* ZnMg$_2$F$_6$ (#58): r2SCAN constant-volume specific heat (Cv, 298 K) 0.813 J/g·K
* CuCo4AlSe8 (F-43m): r2SCAN constant-volume specific heat (Cv, 298 K) 0.333 J/g·K
* CaNiP2O7 (P-1, no. 2): r²SCAN+U constant-volume specific heat (Cv, 298 K) 0.661 J/g·K
* CoSO4·H2O (C2/c): r²SCAN+U constant-volume specific heat (Cv, 298 K) 0.737 J/g·K
* BaPd2S4 (P21/m): r2SCAN constant-volume specific heat (Cv, 298 K) 0.330 J/g·K
* MgCoGaO4 (P4122): r²SCAN+U constant-volume specific heat (Cv, 298 K) 0.558 J/g·K
* Na2Ca3Si3O10 (C2/c): r2SCAN constant-volume specific heat (Cv, 298 K) 0.775 J/g·K
* SnTe2Se6 (C2/m): r²SCAN+rVV10 constant-volume specific heat (Cv, 298 K) 0.256 J/g·K
* CuScOS (R-3m): r2SCAN constant-volume specific heat (Cv, 298 K) 0.549 J/g·K
* orthorhombic Ca$_2$Si (#62): r2SCAN constant-volume specific heat (Cv, 298 K) 0.649 J/g·K
* Ga$_2$MgO$_4$ (#91): r2SCAN constant-volume specific heat (Cv, 298 K) 0.557 J/g·K
* CdMgSe$_2$ (#7): r²SCAN+rVV10 constant-volume specific heat (Cv, 298 K) 0.320 J/g·K
* PdSe$_2$Br$_6$ (#2): r²SCAN+rVV10 constant-volume specific heat (Cv, 298 K) 0.290 J/g·K
* VCa$_5$O$_6$ (#12): r²SCAN+U constant-volume specific heat (Cv, 298 K) 0.714 J/g·K
* FeNi$_2$BiO$_6$ (#146): r²SCAN+U constant-volume specific heat (Cv, 298 K) 0.410 J/g·K
* AlLaBa$_2$S$_5$ (#36): r²SCAN+rVV10 constant-volume specific heat (Cv, 298 K) 0.344 J/g·K
* ScH$_6$P$_3$O$_{12}$ (#161): r2SCAN constant-volume specific heat (Cv, 298 K) 0.887 J/g·K
* Pr3Si2O7Cl3 (P21): r2SCAN constant-volume specific heat (Cv, 298 K) 0.408 J/g·K
* ScAsO$_4$ (#63): r2SCAN constant-volume specific heat (Cv, 298 K) 0.584 J/g·K
* V$_2$BaK$_4$S$_8$ (#72): r²SCAN+rVV10 constant-volume specific heat (Cv, 298 K) 0.521 J/g·K
* KP (#19): r²SCAN+rVV10 constant-volume specific heat (Cv, 298 K) 0.661 J/g·K
* Ba$_3$BO$_3$P (#194): r2SCAN constant-volume specific heat (Cv, 298 K) 0.316 J/g·K
* WPO$_5$ (#19): r²SCAN+U constant-volume specific heat (Cv, 298 K) 0.394 J/g·K
* VNbF$_6$ (#2): r²SCAN+U constant-volume specific heat (Cv, 298 K) 0.652 J/g·K